Simulation summary

According to r2SCAN meta-GGA, Y₃Ag₂Zn₉ [Immm] has an average Bader volume of Y of 16.2 Å³, an average Bader volume of Ag of 20.9 Å³ and an average Bader volume of Zn of 17.8 Å³.

According to r²SCAN+U, NaPuSnCl₆ [P-31c] has a V/N of 29 Å3/atom.